Calculated properties

monoclinic Cs$_2$Ge$_2$IBr$_5$ in Pm by r2SCAN+rVV10 => net magnetic moment per formula unit 0.00 μB
La2HfO2N2 in I4/mmm by PBE => net magnetic moment per formula unit 0.00 μB
rock-salt RaSe in Fm-3m by r2SCAN+rVV10 => net magnetic moment per formula unit 0.00 μB
tetragonal AuGa$_3$ in P4/nmm by r²SCAN => net magnetic moment per formula unit 0.00 μB
trigonal CoAuCu in P3m1 by PBEsol => net magnetic moment per formula unit 0.00 μB
ilmenite-type lithium metaarsenate by HSE06 => net magnetic moment per formula unit 0.00 μB
tetragonal LiSr$_2$RuO$_6$ in I4/m by LDA => net magnetic moment per formula unit 0.00 μB
orthorhombic K$_2$AgVS$_4$ in Fddd by r2SCAN+rVV10 => net magnetic moment per formula unit 0.00 μB
trigonal bismuth chloride in P$\bar{3}$ by r2SCAN+rVV10 => net magnetic moment per formula unit 0.00 μB
NaYMgWO6 in P21 by r2SCAN+U => net magnetic moment per formula unit 0.00 μB
rhombohedral CaRhF$_6$ in R$\bar{3}$ by optB86b-vdW => net magnetic moment per formula unit 1.00 μB
tetragonal Cu$_2$MnGeSe$_4$ in I$\bar{4}$2m by SCAN (remark: other calculations of this phase find no net moment) => net magnetic moment per formula unit 5.00 μB